How well do first-principles methods describe NiAs-type CoSb (P63/mmc)?

### Thermal expansion at 300 K
| source | value | notes |
|---|---|---|
| DFT-PBEsol | 9.877 10⁻⁶/K | calculated |
| PET-OMAD-S (machine-learned potential) | 9.287 10⁻⁶/K | calculated |
| lab | 12.5 10⁻⁶/K | 300 K |

### Lattice constant c
| source | value | notes |
|---|---|---|
| DFT (r2SCAN) | 5.156 Å | calculated |
| DFT-PBEsol | 5.123 Å | calculated |
| lab | 5.19 Å | NiAs type |
| lab | 5.198 Å | NiAs type |

### Density
| source | value | notes |
|---|---|---|
| DFT-PBEsol | 9.25 g/cm³ | calculated |
| r²SCAN+rVV10 | 9.09 g/cm³ | calculated |
| DFT (r2SCAN) | 8.97 g/cm³ | calculated |
| DFT-PBE | 8.86 g/cm³ | calculated |
| lab | 8.8 g/cm³ | - |

### Entropy at 300 K
| source | value | notes |
|---|---|---|
| PET-OMAD-S (machine-learned potential) | 65.42 J/(K mol CoSb) | calculated |
| DFT-PBEsol | 66.02 J/(K mol CoSb) | calculated |
| lab | 70.7 J/(mol K) | standard entropy, hexagonal, 298 K |

### Lattice constant a
| source | value | notes |
|---|---|---|
| DFT-PBEsol | 3.822 Å | calculated |
| DFT (r2SCAN) | 3.847 Å | calculated |
| lab | 3.87 Å | NiAs type |

### Formation energy
| source | value | notes |
|---|---|---|
| DFT-PBEsol | -0.219 eV/atom | calculated |
| AM05 | -0.083 eV/atom | calculated |
| DFT (LDA) | -0.273 eV/atom | calculated |
| the RPA on formation and cohesion (on PBE's orbitals) | -0.17 eV/atom | calculated |
| PET-OMat-S (machine-learned potential) | -0.143 eV/atom | calculated |
| DFT (r2SCAN) | -0.027 eV/atom | calculated |
| DFT-PBE | -0.136 eV/atom | calculated |
| r²SCAN+rVV10 | -0.049 eV/atom | calculated |
| lab | -41.8 kJ/mol, or -0.217 eV/atom | formation enthalpy, hexagonal, 298 K |